{"compound": "Ag₆MgMo₁₀O₃₃", "space_group": "P1", "method": "r²SCAN+U", "unit cell volume [Å³]": 683.5, "number of atoms in the cell": 50}
{"compound": "delafossite CuRhO₂", "method": "r²SCAN+U", "unit cell volume (hexagonal axes, 12 atoms) [Å³]": 140.8}
{"compound": "Sc4Ga3N7", "space_group": "C2/m", "method": "PET-OMat-S (machine-learned potential)", "unit cell volume (Z = 2) [Å³]": 304.1}
{"compound": "ZrPt₈", "space_group": "I4/mmm", "method": "HSE06 hybrid DFT", "unit cell volume [Å³]": 280.2, "number of formula units Z": 2, "volume per atom [Å³]": 15.57}
{"compound": "Ba₄BiAs", "space_group": "Cmcm", "method": "PET-OMAD-S (machine-learned potential)", "cell volume V (24 atoms) [Å³]": 952.8}
{"compound": "CsAuS2", "space_group": "P4/mbm", "method": "MACE-MPA-0 (machine-learned potential)", "volume of the conventional unit cell (Z = 2) [Å³]": 254.6}
{"compound": "La2Co2GeSi", "space_group": "P4mm", "method": "r2SCAN meta-GGA", "cell volume [Å³]": 122.5, "number of atoms in the cell": 6}
{"compound": "NbMo₅", "space_group": "P2/m", "method": "r2SCAN meta-GGA", "cell volume [Å³]": 95.86, "number of formula units Z": 1}
{"compound": "Na", "space_group": "Im-3m", "method": "optB88-vdW", "conventional cell volume (2 atoms) [Å³]": 71.29, "volume per atom [Å³]": 35.64}
{"compound": "RuPtNi₂Al₂", "space_group": "P4mm", "method": "PET-OMat-S (machine-learned potential)", "volume of the conventional unit cell [Å³]": 77.58, "number of atoms in the cell": 6}
{"compound": "FeCoSi₄", "space_group": "Cmce", "method": "r2SCAN meta-GGA", "unit cell volume [Å³]": 600.5, "number of atoms in the cell": 48, "volume per atom [Å³]": 12.51}
{"compound": "Ba₂Ir₂RhAuB₄", "space_group": "C222", "method": "r²SCAN+rVV10", "cell volume V [Å³]": 350.6, "number of formula units Z": 2}
{"compound": "perovskite LaErO₃", "method": "r2SCAN meta-GGA", "volume of the conventional unit cell [Å³]": 298.0, "number of atoms in the cell": 20}
{"compound": "YRuSi", "space_group": "P4/nmm", "method": "vdW-DF-cx", "unit cell volume [Å³]": 112.8, "number of atoms in the cell": 6}
{"compound": "Sr₂SnSe₅", "space_group": "P2₁2₁2", "method": "r²SCAN+rVV10", "cell volume [Å³]": 1728, "number of atoms in the cell": 64}
{"compound": "LiBi₃SiO₇", "space_group": "P6₃", "method": "HSE06 hybrid DFT", "unit cell volume (24 atoms) [Å³]": 329.3}